{"compound": "orthorhombic EuCo2Ga8", "space_group": "Pbam, #55", "method": "DFT-r2SCAN", "net magnetic moment [μB per formula unit]": 0.00}
{"compound": "(H3O)2Sr(SO4)2", "space_group": "P-3", "method": "r2SCAN+rVV10", "net moment [μB/formula unit]": 0.00}
{"compound": "trigonal Mg2Ti5N4", "space_group": "P-3m1, #164", "method": "DFT-r2SCAN", "net magnetic moment per f.u. [Bohr magnetons]": 0.00}
{"compound": "half-Heusler TiNiSb", "method": "r2SCAN0", "remark": "in its own antiferromagnetic order", "magnetic moment per formula unit [μB]": 0.00}